Computed values

Task: estimate the r²SCAN result for TiVMoPt (space group F-43m, cubic).
Answer: Curie temperature 321 K, MFA critical temperature Tc 376 K, ΘCW 376 K and magnon bandwidth W 295 meV

Q: What does r²SCAN give for Sr2CrRuO6 (space group C2/m, monoclinic)?
A: The Curie temperature is 541 K, the MFA critical temperature Tc is 763 K, the ΘCW is -823 K and the magnon bandwidth W is 154 meV.